formula	symmetry	theory	remark	result
Rb5TlO4 (rubidium thallium oxide)	P21/m, monoclinic	r²SCAN	the crystal is unstable	ΔE for O2 release 4.33 eV per molecule
NaBa2PuO6 (sodium barium plutonium oxide)	P21/c, monoclinic	r²SCAN	-	ΔE for O2 release 4.57 eV per molecule; first-stage gravimetric O2 release capacity 3.3 %
tetragonal Ba2YCu3O6	-	r²SCAN	-	ΔE for O2 release 3.62 eV per molecule; first-stage gravimetric O2 release capacity 2.5 %